zinc silicon phosphide (#43)
functional: PBEsol
volume of the unit cell: 599.4 Å³
number of atoms in the cell: 32
volume per atom: 18.73 Å³

Al₂GaO₆Sc (#33)
functional: r2SCAN
volume of the unit cell (Z = 4): 406.4 Å³

lutetium dicarbide (#15)
functional: r2SCAN
volume of the unit cell: 154.6 Å³
number of atoms in the cell: 12

V2FeNi3Zn6 (I4mm)
functional: r2SCAN
remark: doubtful
volume of the unit cell: 302.6 Å³
number of formula units Z: 2

In2Ga3Sb5 (R3m)
functional: PBEsol
volume of the unit cell (hexagonal axes, 30 atoms): 929.0 Å³
volume per atom: 30.97 Å³

LiMg₂Sn (#139)
functional: r2SCAN
volume of the unit cell (Z = 4): 336.0 Å³

CrMnFeGe (Imm2)
functional: r2SCAN
volume of the unit cell: 106.1 Å³
number of atoms in the cell: 8

GeN₄Ti₂ (#227)
functional: r2SCAN
volume of the unit cell (Z = 8): 586.9 Å³